formula & case & method & DOS within ~0.2 eV of E$_F$ [states/eV per atom] & spin polarisation near the Fermi level [%] & largest atomic spin magnetic moment [μB] \\
\hline
Fe$_3$Pt$_2$ & (001)-oriented slab, approx. thickness: 9 Å, orientation: {100} (parent cubic basis), substitution: Ru for outermost Fe & DFT (r2SCAN) & 0.883 & 4.24 & 3.238 \\